Computed values

With r²SCAN+D3(BJ), we obtain for BiRhI6 [C2] (-0.75% uniaxial strain along [100]) a d_max from I to its first coordination shell of 3.051 Å and a mean transverse normal strain of 0.182 %.